Simulation summary

We ran LDA on CuCoAs [F-43m] and found that its volume is 13 Å³/atom.
When Cr2GaCsO8 [C2/m] is calculated with r²SCAN shifted to the HSE06 gap, the refractive index at 589 nm (nearly perpendicular to the bc plane) is 2.00, the refractive index at 589 nm (along b) is 2.04 and the refractive index at 589 nm (at 5° from c) is 2.05.
When Ga5Ag13 [Pm] is calculated with r2SCAN, the mean Bader charge (Ag) is -0.09 e and the mean Bader charge (Ga) is 0.22 e.
We ran r²SCAN + SOC on V3Ti2KO12 [R-3c] and found that its valence spin splitting is 0.00 meV, its valence spin splitting coefficient α is 0.00 eV Å, its conduction spin splitting is 0.00 meV and its conduction spin splitting coefficient α is 0.00 eV Å.
When Pb2NaF5 [I4/mmm] is calculated with r²SCAN+rVV10, the electron effective mass is 0.64 m_e.
We ran r2SCAN on Te2SeSO8 [Cm] (+2% biaxial strain in the (010) plane) and found that its longest distance from Se to its first shell of neighbours is 1.721 Å and its strain normal to the (010) plane is -0.172 %.
We ran r2SCAN on BaRh(PO4)2 [C2/m] (at 600 K) and found that its lattice thermal conductivity (a) is 1.3 W/(m K), its lattice thermal conductivity (b) is 1.8 W/(m K) and its lattice thermal conductivity (c) is 0.77 W/(m K).
We ran r2SCAN on Co3Ni6S8 [Imm2] and found that its elastic constant (C11) is 160 GPa, its elastic constant (C12) is 50.0 GPa, its elastic constant (C13) is 69.3 GPa, its elastic constant (C22) is 152 GPa, its elastic constant (C23) is 75.1 GPa and its elastic constant (C33) is 132 GPa.
We ran r2SCAN on HfTiAs [Pnma] and found that its electrons per atom (filled shells, Hf 5d) is 3.2, its band centre from the Fermi level (filled shells, Hf 5d) is -2.34 eV, its electrons per atom (filled shells, Ti 3d) is 3.1, its band centre from the Fermi level (filled shells, Ti 3d) is -1.42 eV, its electrons per atom (filled shells, As 4s) is 1.4 and its band centre from the Fermi level (filled shells, As 4s) is -12.19 eV.
When Ta7Si [I4/mmm] is calculated with MACE-MPA-0 (machine-learned potential), the volume is 17 Å³/atom.
We ran r²SCAN+rVV10 on CuSrTe2Se4 [I-42m] and found that its volume is 26 Å³/atom.
We ran GW (G0W0@HSE06) on Cd2OTe [I-42d] and found that its theoretical least direct gap is 0.91 eV, its quasiparticle weight at valence top is 0.76 and its quasiparticle weight at conduction bottom is 0.80.
When LiKRb2Br4 [Imma] is calculated with r²SCAN+rVV10, the nearest neighbours (Li–Br) is 2.89 Å, the nearest neighbours (K–Br) is 3.18 Å and the nearest neighbours (Rb–Br) is 3.28 Å.
We ran r2SCAN on GaAg2Sc [P6_3/mmc] and found that its reflectance (450 nm) is 52 %, its reflectance (550 nm) is 51 %, its reflectance (633 nm) is 50 % and its reflectance (650 nm) is 50 %.
We ran r2SCAN on ScPd8Cu2 [C2/m] and found that its interband ε2 (3 eV) is 13 and its interband ε2 (5 eV) is 6.2.
We ran HSE06 + SOC on p-type carriers in BiS2 (bismuth disulfide) [C2/m] and found that its highest power factor over relaxation time (300 K) is 33 ×10¹⁰ W/(m K² s), its highest power factor over relaxation time (600 K) is 67 ×10¹⁰ W/(m K² s) and its highest power factor over relaxation time (900 K) is 89 ×10¹⁰ W/(m K² s).
When HgPbTeSe [Cm] is calculated with r2SCAN, the lowest optical phonon at the zone centre (negative if imaginary) is 15.76 cm⁻¹.
We ran r²SCAN+rVV10 on IrNa2KCl6 [R3] and found that its formation energy is -1.6 eV/atom.
When electron self-trapping in Ag3AsSe4 [Pmn2_1] is calculated with r²SCAN+rVV10 (remark: no self-trapped carrier was found), the trapping energy is 0.00 eV.
We ran r²SCAN+U on BaMn(PO4)2 [C2/m] (at 600 K) and found that its frequency below which heat is carried (50%) is 131 cm-1 and its frequency below which heat is carried (90%) is 533 cm-1.
We ran HSE06+D3(BJ) on antimony at the niobium position in NbTe5 [Cmcm] (1 out of 6) and found that its substitution energy is 2.4 eV.
We ran PBEsol on Sr2CAs2ClBr [Cm] and found that its lowest optical phonon at the zone centre (negative if imaginary) is 31.99 cm⁻¹.
We ran r²SCAN+rVV10 on Sn6Te3SeS2 [C2/m] and found that its elastic constant (C11) is 92.6 GPa, its elastic constant (C12) is 24.9 GPa, its elastic constant (C13) is 39.1 GPa, its elastic constant (C22) is 89.1 GPa, its elastic constant (C23) is 38.0 GPa and its elastic constant (C33) is 73.9 GPa.
We ran r²SCAN+rVV10 on amorphous In0.51Zn0.49O1.255 (remark: a learned potential made the glass; this method failed its lab check; its conductivities tend to be low) and found that its Allen-Feldman thermal conductivity at 300 K is 0.761 W/(m K) and its thermal diffusivity at 300 K is 0.298 mm²/s.
When C4H4Li2O6 (lithium tartrate) [Cc] is calculated with r²SCAN and r²SCAN+rVV10, the electronic permittivity is 2.43, the ionic permittivity is 1.68, the refractive index is 1.56, the birefringence is 0.112, the reflectance below the gap is 0.048 and the electronic polarisability is 11.1 Å³ per formula unit.
When Mg4CdTe5 [R3m] is calculated with PBEsol, the elastic Debye temperature is 176.3 K.
When selenium on the antimony site in Ga4CdSb4Se [R3m] (site at 0 0 0.95, multiplicity 3, Wyckoff letter a) is calculated with HSE06, the transition level above valence band (+1/0) is 0.80 eV and the transition level below conduction band (+1/0) is 0.00 eV.
We ran r²SCAN shifted to the HSE06 gap on PaK3O4 [P2/c] and found that its refractive index at 589 nm (at 10° from a) is 1.73, its refractive index at 589 nm (along b) is 1.78 and its refractive index at 589 nm (at 30° from c) is 1.79.
When mobile electrons in InYBa3S6 [R-3c] is calculated with HSE06 + SOC, the highest power factor over relaxation time (300 K) is 9.0 ×10¹⁰ W/(m K² s).
When Cs2SrH4 [I4/mmm] is calculated with r²SCAN+rVV10 shifted to the HSE06 gap, the refractive index at long wavelengths is 1.70, the electronic permittivity is 2.90, the refractive index at 589 nm is 1.76, the birefringence at long wavelengths is 0.003, the birefringence at 589 nm is 0.002 and the Abbe number is 18.
When PdCoSc2 [Fm-3m] is calculated with r²SCAN + SOC, the magnetic anisotropy constant is -0.22 MJ/m³ and the magnetic anisotropy energy is -0.092 meV per magnetic atom.
When Ga8Pt3Pd2 [Cmmm] is calculated with r2SCAN, the plasma frequency is 5.12 eV, the rms Fermi velocity is 6.75 ×10⁵ m/s, the resistivity times mean free path is 14.0 ×10⁻¹⁶ Ω m², the lowest plasma frequency is 4.95 eV, the highest plasma frequency is 5.44 eV and the resistivity times mean free path along best axis is 12.5 ×10⁻¹⁶ Ω m².